We ran GGA-PBEsol on rhombohedral RbZr₆O₁₂ (No. 148) and found that its net moment is 0.00 μB per formula unit. When tetragonal Ba₈Sc₂Cr₄Hf₅Ge₂V₂O₂₀ (No. 123) is calculated with r²SCAN (remark: the magnetic order is undecided), the net moment is 6.60 μB per formula unit. We ran r²SCAN on rhombohedral GaAcO₃ (No. 167) and found that its net moment is 0.00 μB per formula unit. We ran r²SCANh on trigonal Mg₁₈Zn₁₈OSe₁₇S₁₈ (No. 156) and found that its net moment is 0.00 μB per formula unit. We ran r²SCAN on WFe4Rh (F-43m) and found that its net moment is 9.16 μB per formula unit. When B11 TiCu is calculated with r²SCAN, the net moment is 0.00 μB per formula unit. When Mn3Al9P (P63/mmc) is calculated with GGA-PBE (remark: another spin order may be lower), the net moment is 1.59 μB per formula unit. When KPuTeCl2 (Cmcm) is calculated with r²SCAN+rVV10, the net moment is 5.0 μB per formula unit.